DFT results

According to r²SCAN, SrRhGa3 (P63/mmc) has a volume per atom of 19.9 A^3/atom.